Computed values

Crystal	Symmetry	System	Method	Remark	ΔE relative to the FM-initialized calculation [meV per Fe atom]
orthorhombic BaSr2FeO5	Immm, #71	AFM stacking of FM (110) layers	SCAN+rVV10	doubtful: it includes the strain energy of another functional's geometry	-55.91